AsGaInN (R3m) by PET-OMat-S (machine-learned potential) -> volume of the unit cell (hexagonal axes) 234.1 Å³, number of atoms in the cell 12
AgO2Pt (P2/m) by MACE-MPA-0 (machine-learned potential) -> volume of the unit cell 113.5 Å³, number of formula units Z 2, volume per atom 14.19 Å³
B8Hg4Sc5 (P-3m1) by r²SCAN -> volume of the unit cell 231.9 Å³, number of formula units Z 1
wurtzite-stannite CdCu2Se4Sn by r²SCAN -> volume of the unit cell (16 atoms) 393.0 Å³, volume per atom 24.56 Å³
BiSb (F-43m) by PBEsol -> volume of the unit cell 348.0 Å³, number of atoms in the cell 8
GeIn2S5 (P1) by PBEsol -> volume of the unit cell (8 atoms) 219.0 Å³
Al20Nb2Pr (Fd-3m) by r²SCAN -> volume of the unit cell (184 atoms) 3180 Å³
BaBiMnSn (I4/mmm) by r2SCAN+rVV10 -> volume of the unit cell 507.0 Å³, number of formula units Z 4, volume per atom 31.69 Å³
BeCd3S2Te2 (Cm) by PBEsol -> volume of the unit cell (16 atoms) 411.3 Å³, volume per atom 25.71 Å³
AuCd2InSe4 (Cm) by PBEsol+D3(BJ) -> volume of the unit cell 422.1 Å³, number of formula units Z 2
marcasite-type OsSb2 by r2SCAN+D3 -> volume of the unit cell (6 atoms) 128.2 Å³
TiO2 (Pnma) by r²SCAN -> volume of the unit cell 200.0 Å³, number of formula units Z 4
Y4AuTa11O36 (P-1) by r2SCANh -> volume of the unit cell (Z = 1) 637.0 Å³
Ag3AuInNi6Sn (P3m1) by N12 -> volume of the unit cell 188.7 Å³, number of atoms in the cell 12
ScZnInGa (Pmmm) by r²SCAN -> volume of the unit cell (4 atoms) 73.56 Å³
O14ScTi4Y3 (C2/c) by r²SCAN -> volume of the unit cell (Z = 4) 1007 Å³
C8H5NiS3Se2 (P21) by r2SCAN+rVV10 -> volume of the unit cell 546.1 Å³, number of atoms in the cell 38
Cu2V2O7 (Fdd2) by r²SCAN -> volume of the unit cell (88 atoms) 1124 Å³
Au2InSn4 (R-3m) by r²SCAN -> volume of the unit cell (hexagonal axes) 539.2 Å³, number of atoms in the cell 21
BaCdSb2 (Pnma) by r2SCAN+rVV10 -> volume of the unit cell 515.2 Å³, number of formula units Z 4
Mn5GeO12 (Cmmm) by r²SCAN -> volume of the unit cell (Z = 2) 331.2 Å³
AlCa3Ga2O14Si2Ta (C2) by HSE06 -> volume of the unit cell 563.4 Å³, number of atoms in the cell 46
B2O3 (Fdd2) by r²SCAN -> volume of the unit cell (40 atoms) 428.8 Å³, volume per atom 10.72 Å³
AgCuF6Ge (P-31c) by r²SCAN -> volume of the unit cell (18 atoms) 249.1 Å³
Au2BaO4 (I41/a) by r²SCAN -> volume of the unit cell 430.6 Å³, number of formula units Z 4
AuInY (P-62m) by PBEsol -> volume of the unit cell 199.7 Å³, number of formula units Z 3, volume per atom 22.18 Å³
Ce2PbZn5 (Cmcm) by r²SCAN -> volume of the unit cell 681.3 Å³, number of atoms in the cell 32, volume per atom 21.29 Å³
Li3Mn2US6 (C2/m) by r²SCAN -> volume of the unit cell 435.6 Å³, number of formula units Z 2, volume per atom 18.15 Å³
BaP2Ti (P4/nmm) by MACE-MPA-0 (machine-learned potential) -> volume of the unit cell (8 atoms) 203.9 Å³
Ag2ZrF6 (P-31m) by r²SCAN -> volume of the unit cell (Z = 1) 141.6 Å³, volume per atom 15.73 Å³
Cu2Rb2S4Ti (P42/mcm) by MS2 -> volume of the unit cell (Z = 2) 411.5 Å³
C4Hf3Nb3 (P3m1) by PET-OMAD-S (machine-learned potential) -> volume of the unit cell (Z = 1) 140.3 Å³